[DFT-r2SCAN] Cu (space group Fm-3m): interband imaginary permittivity ε″ at 3 eV = 6.8, interband imaginary permittivity ε″ at 5 eV = 7.2
[Meep, on r²SCAN with the gap of VASP's r²SCAN] Ca2MnO4 (space group I4/mmm), gap: own, wavelength: 248, period: 100, width: 30, height: 150: polarization extinction ratio (PER) of the wire grid at 248 nm = 11.6 dB, wire-grid polarizer transmittance at 248 nm = 59 %
[DFT-HSE06] NbPdZn2 (space group P4/mmm), (110) surface, 6.1 Å thick layer (remark: doubtful: it includes the strain energy of another functional's geometry): specific surface energy = 1.75 J/m²
[DFT-r2SCAN] Hf6NiRu5 (space group Immm), 99Ru Mössbauer spectrum: mean isomer shift δ with respect to metallic ruthenium = -0.04 mm/s
[DFT-r2SCAN] ScTiRu2 (space group Fm-3m) (remark: metallic, and in good metals electrons carry most of the heat): B/G = 2.24, vl = 6.16 km s⁻¹, shear-wave speed cs = 3.26 km s⁻¹, average sound speed v_avg = 3.64 km s⁻¹, TD = 437 K, minimum lattice thermal conductivity = 1.1 W/m-K
[r²SCAN+rVV10] K8TiAs4 (space group Fd-3m), at 300 K: median MFP of heat-carrying phonons = 18 nm, median group velocity vg of the heat carriers = 1.9 km s⁻¹, median relaxation time of heat-carrying phonons = 8.1 ps
[r²SCAN with spin–orbit coupling] CuInS2 (space group Pna21) (remark: The undoped crystal's own electrons and holes change the coefficient by 10 μV/K or more up to 10¹⁹ per cm³ at 600 K and up to 10²⁰ at 900 K, and the second set's often at heavier doping and lower temperature too. Those values, of which some even have their sign reversed, hang on the gap, and on giving electrons and holes the same relaxation time. r2SCAN usually makes a gap too narrow. HSE06 gives these bands a gap of 1.21 eV): Seebeck tensor component Saa at room temperature without doping = -555 μV K⁻¹, Seebeck tensor component Saa at 600 K without doping = -267 μV K⁻¹, Seebeck tensor component Saa at 900 K without doping = -182 μV K⁻¹, Seebeck coefficient Sb of the undoped material at room temperature = -546 μV K⁻¹, Seebeck coefficient Sb of the undoped material at 600 K = -267 μV K⁻¹, Seebeck coefficient Sb of the undoped material at 900 K = -185 μV K⁻¹
[DFT-r2SCAN] BaPoTeO6 (space group P312): V/N = 17.2 A^3/atom